Formula & Functional & Result \\
\hline
AlSb(110) [F-43m]/Ca$_3$BiN(110) [Pm-3m] interface & r2SCAN+rVV10 & shortest distance across the interface 3.00 Å \\
C(100) [Fd-3m]/ZrOS(100) [P2$_1$3] interface & r2SCAN+rVV10 & shortest distance across the interface 1.41 Å \\
F-43m CdTe(100) on I-42d AgInTe2(001), fit 2 & r2SCAN+rVV10 & minimum film–substrate interatomic distance 2.78 Å \\
Fm-3m HfC(100) on P42/mnm ZnF2(100) & r2SCAN+rVV10 & shortest distance across the interface 2.00 Å; potential step due to the interface dipole -0.948 eV \\
NiGe(001) [Pnma]/CsS(010) [Immm] interface & r2SCAN+rVV10 & shortest distance across the interface 2.44 Å; potential step due to the interface dipole 1.58 eV \\
Ta(100) [Im-3m]/Ba$_2$ZnBi$_2$(010) [Ibam] interface & r2SCAN+rVV10 & shortest distance across the interface 2.95 Å; potential step due to the interface dipole 1.45 eV \\
MoP(10-10) [P-6m2]/In$_2$O$_3$(100) [Ia-3] interface & r2SCAN+rVV10 & shortest distance across the interface 1.57 Å; potential step due to the interface dipole -0.320 eV \\
Fm-3m Co2FeAl(100) on P4/nmm Bi2OS2(001) & r2SCAN+rVV10 & shortest distance across the interface 2.23 Å \\
MgB$_2$(10-10) [P6/mmm]/Pd$_3$P$_2$S$_8$(0001) [P-3m1] interface & r2SCAN+rVV10 & shortest distance across the interface 1.98 Å; potential step due to the interface dipole -1.26 eV \\
Co(0001) [P6$_3$/mmc]/CdTe(111)B [F-43m] interface & r2SCAN+rVV10 & shortest distance across the interface 2.52 Å; potential step due to the interface dipole -0.20 eV \\
Nb$_2$GaC(0001) [P6$_3$/mmc]/InSe(0001) [P-6m2] interface & r2SCAN+rVV10 & shortest distance across the interface 2.53 Å; potential step due to the interface dipole -0.22 eV \\
In(001) [I4/mmm]/AlN(11-20) [P6$_3$mc] interface & r2SCAN+rVV10 & shortest distance across the interface 2.28 Å; potential step due to the interface dipole 0.354 eV \\
Fd-3m MgIn2S4(100) on F-43m GaP(100) & r2SCAN+rVV10 & shortest distance across the interface 2.33 Å; potential step due to the interface dipole -0.35 eV \\
Pt$_2$Si(112) [I4/mmm]/RbAgO(100) [I4/mmm] interface & r2SCAN+rVV10 & shortest distance across the interface 1.61 Å; potential step due to the interface dipole 2.52 eV \\
Nb$_3$Pt(110) [Pm-3n]/Al$_2$O$_3$(01-12) [R-3c] interface & r2SCAN+rVV10 & shortest distance across the interface 2.07 Å; potential step due to the interface dipole 1.12 eV \\
MnIr(110) [P4/mmm]/Ba$_2$HfS$_4$(110) [I4/mmm] interface & r2SCAN+rVV10 & shortest distance across the interface 2.36 Å; potential step due to the interface dipole 0.575 eV \\
YRh$_2$(111) [Fd-3m]/MoSe$_2$(0001) [P6$_3$/mmc] interface & r2SCAN+rVV10 & shortest distance across the interface 2.40 Å; potential step due to the interface dipole -0.98 eV \\
MoSi$_2$(101) [I4/mmm]/SrAu$_2$O$_4$(112) [I4$_1$/a] interface & r2SCAN+rVV10 & shortest distance across the interface 1.66 Å; potential step due to the interface dipole -0.14 eV \\
LaNi$_2$(100) [Fd-3m]/CaS(100) [Fm-3m] interface & r2SCAN+rVV10 & shortest distance across the interface 2.25 Å; potential step due to the interface dipole 1.09 eV \\
P-6m2 MoP(10-11) on P-4m2 CdZnTe2(100) [zincblende (110)] & r2SCAN+rVV10 & shortest distance across the interface 2.66 Å; potential step due to the interface dipole -0.62 eV \\
I4/mmm MoSi2(001) on Fm-3m CdF2(111) & r2SCAN+rVV10 & shortest distance across the interface 1.70 Å; potential step due to the interface dipole 0.0883 eV \\
Fm-3m Al(111) on I-42m Zr3GeO8(101) & r2SCAN+rVV10 & shortest distance across the interface 1.84 Å; potential step due to the interface dipole 1.61 eV \\
Pt$_2$B(0001) [P6$_3$/mmc]/NiO(100) [Fm-3m] interface & r2SCAN+rVV10 & shortest distance across the interface 2.21 Å; potential step due to the interface dipole 1.19 eV \\
PtSi(100) [Pnma]/SiC$_2$N$_4$(111) [Pn-3m] interface & r2SCAN+rVV10 & shortest distance across the interface 1.73 Å \\
Pd$_2$Si(10-10) [P-62m]/SnO$_2$(110) [P4$_2$/mnm] interface, fit 2 & r2SCAN+rVV10 & shortest distance across the interface 1.68 Å; potential step due to the interface dipole -1.12 eV \\
Co$_2$FeAl(111) [Fm-3m]/YCuS$_2$(001) [Pnma] interface & r2SCAN+rVV10 & shortest distance across the interface 2.25 Å; potential step due to the interface dipole -0.766 eV \\
TaB$_2$(10-11) [P6/mmm]/Na$_2$O(110) [Fm-3m] interface & r2SCAN+rVV10 & shortest distance across the interface 1.90 Å; potential step due to the interface dipole 3.05 eV \\
Mo$_3$B$_2$(100) [P4/mbm]/6H SiC(10-10) interface & r2SCAN+rVV10 & shortest distance across the interface 1.60 Å; potential step due to the interface dipole -0.24 eV \\
Fm-3m Ag(100) on P21/c LaVO4(010), fit 3 & r2SCAN+rVV10 & shortest distance across the interface 2.39 Å; potential step due to the interface dipole 0.362 eV \\
Ti$_3$AlC(111) [Pm-3m]/InGa$_3$N$_4$(010) [Cm] [wurtzite (11-20)] interface & r2SCAN+rVV10 & shortest distance across the interface 1.99 Å; potential step due to the interface dipole 0.58 eV \\
Ti$_3$O(0001) [P-31c]/GeSb$_2$Te$_4$(0001) [R-3m] interface & r2SCAN+rVV10 & shortest distance across the interface 2.67 Å \\
P4/nmm ZrSiS(001) on Fd-3m CoAl2O4(100) & r2SCAN+rVV10 & shortest distance across the interface 2.15 Å; potential step due to the interface dipole -0.65 eV \\